Calculated properties

According to r²SCAN+DMFT at 600 K with no U on the anions and a fixed double counting, rhombohedral Mg7Ti9N16 (space group R-3m, rhombohedral) (double counting: fixed, bands: r2scan, kelvin: 600, wavelength: 5000) has a paramagnet's gap in DMFT's optics of 0.0 eV, a reflectance at 5000 nm by DMFT of 88 %, an absorption coefficient at 5000 nm by DMFT of 24.7 per μm, a weight of the conductivity under 0.5 eV by DMFT, as a share of the bands' of 92 %, a solar absorptance of a metal's flat surface by DMFT of 69 % and a daylight transmittance of a metal's 10 nm film by DMFT of 52 %.